Simulation summary

Zr2N2S [P-3m1]
functional: DFT (PBE)
cell volume (5 atoms): 73.72 Å³
volume per atom: 14.74 Å³

Th3C4As [I222]
functional: r2SCAN+rVV10
cell volume: 306.1 Å³
number of formula units Z: 2

sodium aluminate [P63/mmc]
functional: DFT (r2SCAN)
cell volume: 75.36 Å³
number of formula units Z: 2
volume per atom: 9.420 Å³

magnesium platinum oxide MgPt3O6 [Cmmm]
functional: DFT (r2SCAN)
cell volume (20 atoms): 224.0 Å³

body-centered tetragonal indium
functional: r2SCAN+D3(BJ)
cell volume (2 atoms): 51.29 Å³
volume per atom: 25.65 Å³

A15 tantalum
functional: PET-MAD-S 1.6 (machine-learned potential)
cell volume: 147.2 Å³
number of atoms in the cell: 8

Pt-Zn-Ga compound Pt2ZnGa2 [P-3m1]
functional: WC
cell volume: 80.95 Å³
number of atoms in the cell: 5
volume per atom: 16.19 Å³

strontium calcium fluoride SrCaF4 [R-3m]
functional: PET-MAD-S 1.6+D3(BJ) (machine-learned potential)
cell volume (hexagonal axes): 264.8 Å³
number of atoms in the cell: 18

SnPt2SeS2 [C2/m]
functional: DFT (r2SCAN)
cell volume (Z = 4): 507.1 Å³

lanthanum thorium tungsten oxide La3ThW6O24 [P1]
functional: hybrid DFT (HSE06)
cell volume: 1027 Å³
number of atoms in the cell: 68

strontium titanium oxide Sr3TiO5 [I4/mcm]
functional: rigid-ion Morse (force field)
cell volume (Z = 4): 565.6 Å³
volume per atom: 15.71 Å³

V-Co compound V5Co [Cmmm]
functional: DFT (PBEsol)
cell volume: 147.8 Å³
number of formula units Z: 2

rubidium nickel chloride Rb2NiCl5 [I4mm]
functional: DFT (r2SCAN)
cell volume (16 atoms): 469.2 Å³

Sn8Ge15ReO48 [P1]
functional: DFT (r2SCAN)
cell volume (Z = 1): 960.5 Å³

gallium aluminum antimonide GaAl4Sb5 [R3m]
functional: DFT (PBEsol)
cell volume (hexagonal axes): 871.7 Å³
number of formula units Z: 3

nickel boride Ni5B3 [Cmcm]
functional: DFT (r2SCAN)
cell volume (32 atoms): 278.4 Å³
volume per atom: 8.700 Å³